First-principles data

PBEsol+DMFT at 600 K with a fixed double counting, paramagnetic predicts that Ca8La12Fe8AgC12Sb7 in Fm-3m (double counting: fixed, bands: pbesol, kelvin: 600) has an Eg (DMFT, paramagnetic) of 0.0 eV, an effective mass enhancement from dynamical mean-field theory of 1.25, a Sommerfeld coefficient γ per formula unit from DMFT of 119.9 mJ/(mol K²), a largest PM-state long-lived site magnetic moment along one axis calculated with DMFT of 0.46 μ_B and a largest instantaneous local magnetic moment along one axis from DMFT of 1.80 μ_B.
r2SCAN meta-GGA predicts that Sc₂C in P3̄m1 (at 300 K) has a third-order anharmonic force in classically sampled thermal configurations as a percent of the harmonic force of 16, a percent 4-phonon contribution to τ⁻¹ of heat-carrying phonons of 3 and a coherences' conductivity κC as a percentage of total lattice thermal conductivity of 0.00.
r2SCAN meta-GGA gives Mg₃RhIn₄ in I4/mmm a plasma frequency of 6.09 eV, an rms band velocity at the Fermi level of 8.73 ×10⁵ m/s, a λ × ρ0 of 12.4 ×10⁻¹⁶ Ω m², a smallest principal plasma frequency of 4.36 eV, a largest intraband plasma frequency of 6.78 eV and a resistivity scaling figure of merit ρλ for the best axis of 10.4 ×10⁻¹⁶ Ω m².
r2SCAN meta-GGA predicts that TmPO4 in I41/amd (remark: 4f levels left out) has an energy above the convex hull of 0.0 meV/atom and a crystallographic density Dx of 6.37 g/cm³.